compound & space group & method & conventional cell volume (Z = 2) [Å³] \\
\hline
Na$_{2}$La$_{2}$Si$_{3}$O$_{10}$ & I4/mmm & r2SCAN+D3(BJ) & 361.3 \\